formula & symmetry & case & functional & E(+/0) - E$_{VBM}$ [eV] & E$_{CBM}$ - E(+/0) [eV] & E(0/-) - E$_{VBM}$ [eV] & E$_{CBM}$ - E(0/-) [eV] \\
\hline
Cd2GeSiP4 & I-4 & Sb on Ge's site & r2SCAN with HSE06 band edges & 1.52 & 0.56 & 1.69 & 0.39 \\